| crystal | symmetry | functional | mean spin polarisation of a current that phonons alone scatter [%] | largest spin polarisation along any direction of a current that phonons alone scatter [%] | size of the mean spin polarisation of a current that phonons alone scatter [%] | phonon-limited resistivity at 300 K along the best direction [μΩ cm] |
|---|---|---|---|---|---|---|
| Co3Mn5 | #65 | PBEsol | -23 | 38 | 23 | 15.62 |